Computed values

Crystal, Space group, Functional, Luminous transmittance in daylight (10 nm film) [%], LSPR quality factor −ε′/ε″ (λ = 633 nm), Reflectance at 633 nm [%], Reflectance difference between polarizations at 633 nm [points], Mean interband contribution to Im ε between 800 and 2500 nm, Mean absorption cross section per unit volume of a small sphere in water at wavelengths from 700 to 1350 nm [μm² per μm³]
SnZnAg2Te3Se, "Cm, No. 8", r2SCAN+rVV10, 60, 0.00, 28, 5, 4.2, 3.4